Calculated properties

[Stillinger-Weber (force field)] CdZnTeSe (R3m): volume of the unit cell (hexagonal axes) = 336.9 Å³, number of atoms in the cell = 12